Q: What does GGA-PBEsol give for O6Sn2Ti (P312) (remark: doubtful: a label or description may not fit the structure that was computed)?
A: The ΔE relative to the P-31m ordered structure (67% unlike pairs) is -45.52 meV per atom.